MgLa$_{5}$ in R32; DFT-r2SCAN; electric field gradient V$_{zz}$ at Mg 0.00 ×10²¹ V/m²
PtRh$_{2}$Fe in I-4m2; DFT-r2SCAN; intensity reflection coefficient at 450 nm 71 %; intensity reflection coefficient at 550 nm 72 %; intensity reflection coefficient at 633 nm 73 %; intensity reflection coefficient at 650 nm 73 %
CdPt$_{5}$As in P4/mmm; DFT-r2SCAN (remark: metallic, and in good metals electrons carry most of the heat); K/μ 3.20; longitudinal wave velocity 4.15 km s⁻¹; transverse sound velocity 1.95 km s⁻¹; average sound velocity 2.19 km s⁻¹; Debye temperature 257 K; glass limit of κ$_{lat}$ 0.69 W/(m K)
wurtsalt ZnZrN2 in P3m1; DFT-r2SCAN; spontaneous polarization 63.2 μC cm⁻²; upper bound on the polarization switching barrier 88.7 meV/atom; potential-well depth of the polar phase (upper limit) 88.7 meV/atom; upper limit on the intrinsic ferroelectric switching field E$_{sw}$ 30.7 MV/cm; excess energy of the non-polar reference phase over the polar crystal 88.7 meV/atom